cadmium dichloride [R-3m], +0.8% uniaxial strain along [11-20] by PET-MAD-S 1.6+D3(BJ) (machine-learned potential) -> lowest q = 0 optical phonon frequency ν_opt (minus sign if imaginary) 131.7 cm-1, direction-averaged lattice contribution to the thermal conductivity at 300 K 2.531 W/mK, basal-plane (⊥ c) lattice thermal conductivity at T = 300 K 3.267 W/mK, κL,c(300 K) 1.058 W/mK, directionally averaged lattice thermal conductivity at 300 K without isotope scattering 2.551 W/mK
zincblende zinc(II) sulfide, +3% uniaxial strain along [001], other dimensions held by PET-OMat-S (machine-learned potential) -> strain energy 5.565 meV/atom, uniaxial tensile stress (negative in compression) 2.883 GPa
B2C2Li [P-3m1] by DFT (r2SCAN) -> net spin moment 0.00 Bohr magnetons per atom
AlCuPt [Pnma] by DFT (r2SCAN) -> bulk modulus 183 GPa